Simulation summary

Calculations on tetragonal GeV4Se8 (I-4m2) with DFT (r2SCAN) yield an absolute value of eQV_zz/h at the vanadium nucleus of 3.56 MHz and a frequency of the uppermost V NQR line of 0.720 MHz. Calculations on monoclinic Li2MgThTe4 (P2/m) with CAM-B3LYP yield a calculated minimum direct energy gap of 4.317 eV, a polycrystalline shear modulus in the Voigt-Reuss-Hill approximation of 15.90 GPa, a Young's modulus E in the Hill approximation of 40.85 GPa, a VRH Poisson's ratio of 0.285, an isotropic aggregate VP of 3.092 km/s and a vt (polycrystal) of 1.697 km/s. With r2SCAN+rVV10 with HSE06 band edges, we obtain for Si(Ga) in monoclinic CuGaTeSe (Cc) (remark: further charges may be stable) a ZPL energy for hole capture by the -1 charge state of 1.15 eV, a structural relaxation energy after a defect of charge -1 captures a hole of 0.50 eV, a free-to-bound emission peak (radiative hole capture, initial q = -1) of 0.65 eV and a spectral width of the emission at room temperature (h⁺ capture, initial q = -1) of 0.38 eV. With r2SCAN+rVV10, we obtain for rhombohedral Ba4ZrSe6 (R-3c) (at T = 300 K) a κph of 1.2 W/m-K, a κL (isotopically pure) of 1.2 W/m-K, a phonon thermal conductivity for a grain size of 100 nm of 0.99 W/m-K, a thermal diffusivity due to phonons of 0.97 mm²/s, a constant-volume volumetric heat capacity ρc_v of 1.28 MJ/(m³ K) and a specific-heat-weighted anharmonic phonon linewidth in percent of frequency of 1.9.